LaPtSbO6 in P312, evaluated at temperature T = 300 K
functional: r2SCAN
grain-interior phonon thermal conductivity parallel to a at 100 nm grain size: 6.6 W/m·K
intragrain lattice thermal conductivity along b for a grain size of 100 nm: 6.6 W/m·K
κ_L along c in a single 100 nm grain: 4.2 W/m·K

Mo2Al13 in P-1
functional: r2SCAN
real part of the relative permittivity at 633 nm: 15
dielectric loss factor ε″ at 633 nm wavelength: 35

La2Ni3AuSi4 in P-4m2
functional: r2SCAN
formation energy: -0.8 eV atom⁻¹

Mg2CdTe3 in Cc
functional: r2SCAN+rVV10
net magnetization: 0.0 μ_B/atom

K2GeF8 in C2/m
functional: r2SCAN shifted to the HSE06 gap
static refractive index n(0): 1.39
ε_inf: 1.92
589 nm refractive index: 1.39
double refraction at long wavelengths: 0.116
Δn(589 nm): 0.126
V-number: 73

Si0.2Sn0.8O2/4H-SiC insulator-semiconductor interface
functional: dielectric-dependent PBE0
remark: a learned potential made the glass
calculated E_g,ins: 4.06 eV

Mg4SSe3 in Pm-3m, -1% [001] uniaxial strain
functional: PBEsol
volume: 19 Å3/atom

Ba3SiS5 in I4/mcm
functional: r2SCAN+rVV10
E_above_hull: 21 meV atom⁻¹
cohesion energy: 5.02 eV atom⁻¹
mass per unit volume: 4.17 g/cc
measured: Ba3SiS5 (Pnma): density 4.04 g/cm³ (X-ray diffraction)

Mn15CrO32 in C2/m
functional: r2SCAN+U
effective density of states in the valence band at 300 K: 7.9e+20 per cm³
ΔE to next VB (same spin): 0.00 eV
depth of the opposite-spin valence-band top below the VBM: 0.57 eV

α-quartz GeO2, B_i diffusion, +1 charge state
functional: RPA+ on HSE06's orbitals
remark: this method missed its lab check
activation energy for 3D migration: 2.96 eV

Ba3FeC4 in P-1
functional: PET-OMat-S (machine-learned potential)
volume: 22 Å3/atom

Fe(110) bonded to O-terminated delafossite-type PdCoO2(0001)
functional: r2SCAN+rVV10
work of separation W_sep: 4.18 J/m²
work of adhesion W_ad (at most 2γ_metal): 4.18 J/m²
contact angle θ: 62 degrees
interface distance d_int: 1.74 Å

WMo3Se2S6 in P-6m2
functional: r2SCAN+rVV10
slope of E_g versus pressure: -28.9 meV/GPa
calculated dE_g/d ln V: 1.17 eV
calculated rate of change of the minimum vertical gap with the natural logarithm of volume: -1.75 eV
bulk modulus −V(∂P/∂V): 40.5 GPa

KScSn2Br8 in P2/m
functional: r2SCAN+rVV10
electric field gradient V_zz at K: -1.02 ×10²¹ V/m²
quadrupole asymmetry parameter for potassium: 0.33
abs(C_Q) for K: 1.49 MHz
highest nuclear quadrupole resonance frequency of potassium: 0.757 MHz
electric field gradient V_zz at Sc: -0.34 ×10²¹ V/m²
quadrupole asymmetry parameter for scandium: 0.01

Y2CF2 in P-3m1, evaluated at temperature T = 300 K
functional: r2SCAN
lattice contribution to the thermal conductivity: 7.6 W/m·K
isotopically pure κ_ph: 7.6 W/m·K
lattice thermal conductivity at a grain size of 100 nm: 5.5 W/m·K
thermal diffusivity due to phonons: 3.2 mm²/s
isochoric heat capacity per unit volume: 2.41 MJ/(m³ K)
anharmonic phonon linewidth as a percentage of phonon frequency (weighted by heat capacity): 2.2

UO2Cl2·H2O in P21/m
functional: r2SCAN+rVV10
n-type DOS effective mass: 17 mₑ
300 K effective density of conduction-band states N_C: 1.7e+21 per cm³
energy of the next conduction band above the lowest one: 0.00 eV
hole effective mass: 7.0 mₑ
hole DOS mass m_dh: 7.6 mₑ
effective density of states in the valence band at 300 K: 5.3e+20 per cm³

RbIn5S8 in C2/m, interstitial S
functional: DD-RSH-CAM
remark: further charges may be stable
ε(4+/2+) − E_v: 0.63 eV
E_c − ε(4+/2+): 2.11 eV
ε(2+/0) − E_v: 1.48 eV
E_c − ε(2+/0): 1.26 eV

CoZnInGa in P42nm
functional: r2SCAN
mass per unit volume: 7.55 g/cc
energy above the convex hull of competing phases: 52 meV atom⁻¹
cohesion energy: 2.92 eV atom⁻¹
DOS at the Fermi level: 0.14 per eV per atom

LiTlCu2Cd2In2S8 in Pmm2
functional: r2SCAN+rVV10
shear modulus: 20 GPa
Young's modulus of elasticity: 53 GPa

HgGa4As4S in R3m
functional: r2SCAN + spin-orbit coupling
remark: The undoped crystal's own electrons and holes change the coefficient by 10 μV/K or more up to 10¹⁸ per cm³ at 900 K, and the second set's often at heavier doping and lower temperature too. Those values hang on the gap, and on giving electrons and holes the same relaxation time. r2SCAN usually makes a gap too narrow. HSE06 gives these bands a gap of 1.01 eV
Seebeck coefficient S (undoped, DOS scattering, 300 K): -981 μV K⁻¹
Seebeck coefficient S (undoped, DOS scattering, 600 K): -494 μV K⁻¹
Seebeck coefficient S (undoped, DOS scattering, 900 K): -321 μV K⁻¹

Mg2CdSeS2 in P3m1
functional: r2SCAN+rVV10
incompressibility: 78 GPa

Sc4Ni2C5 in Pmm2
functional: r2SCAN
mean imaginary part of the interband dielectric function from 800 to 2500 nm: 11

SrCa2O3 in P-3m1
functional: r2SCAN
formation energy: -3.1 eV atom⁻¹

La3Au3BiSb3 in C2
functional: Boltzmann equation in r2SCAN
proportion of κ_L due to wave-like phonon tunnelling at 300 K (Boltzmann equation, r2SCAN): 9.07 %
lattice thermal conductivity anisotropy ratio κ_max/κ_min at 300 K (BTE, r2SCAN): 1.03
smallest principal value of the lattice thermal conductivity tensor at 300 K from the Boltzmann transport equation with r²SCAN: 1.47 W/m·K
average relative linewidth ⟨Γ/ω⟩ at 300 K from the r2SCAN phonon Boltzmann equation: 1.60 %
r2SCAN BTE lattice thermal conductivity at 300 K, averaged over x, y and z: 1.49 W/m·K

Cu2GeTeSe2 in Cmc21
functional: r2SCAN+rVV10
incompressibility: 66 GPa

LuMoO4 (11-1) surface in P-1
functional: r2SCAN
VBM depth below vacuum: 5.4 eV

Rb3K3PuBr8 in R-3m
functional: r2SCAN+rVV10 shifted to the HSE06 gap
static refractive index n(0): 1.67
ε_inf: 2.78
589 nm refractive index: 1.84
double refraction at long wavelengths: 0.001
Δn(589 nm): 0.013
E_onset (direct absorption, α = 1/μm): 2.05 eV

hexagonal BaAl2O4 in P63, evaluated at temperature T = 300 K
functional: r2SCAN
v_median of heat carriers along the axis of smallest κ: 1.0 km s⁻¹
median heat-carrier lifetime in the least thermally conductive direction: 0.60 ps

Cd2Hg4S5Te in P3
functional: Stillinger-Weber (force field)
volume: 26 Å3/atom

Cs3Nb2Cl9 in P63/mmc
functional: r2SCAN+rVV10
lattice vibrational free energy at 50 K: 27 meV atom⁻¹
lattice vibrational free energy at 100 K: 21 meV atom⁻¹
lattice vibrational free energy at 200 K: -3 meV atom⁻¹
lattice vibrational free energy at 298 K: -39 meV atom⁻¹
lattice vibrational free energy at 600 K: -190 meV atom⁻¹
lattice vibrational free energy at 1000 K: -450 meV atom⁻¹

FrTl3Cl8 in P-3m1
functional: r2SCAN+rVV10 shifted to the HSE06 gap
static refractive index n(0): 1.71
ε_inf: 2.94
589 nm refractive index: 1.79
double refraction at long wavelengths: 0.058
Δn(589 nm): 0.077
V-number: 11

Gd3Si2S8Br in C2/c
functional: r2SCAN shifted to the HSE06 gap
static refractive index n(0): 2.36
ε_inf: 5.58
589 nm refractive index: 2.46
double refraction at long wavelengths: 0.052
Δn(589 nm): 0.060
V-number: 19